Calculated properties

formula; space group; method; result
ZrICl; C2/m; HSE06+D3; "unit cell volume (12 atoms) 328.9 Å³; volume per atom 27.41 Å³"
MnP-type tungsten phosphide; -; GGA-PBEsol; unit cell volume (8 atoms) 114.2 Å³